Computed values

At the r²SCAN level, Pb2NpTeO8 (P2_1/c) shows a unit cell volume of 355.2 Å³ and a number of formula units Z of 2.
At the GGA-PBEsol level, Sn2GeSi3N8 (Pm) shows a unit cell volume of 174.2 Å³ and a number of formula units Z of 1.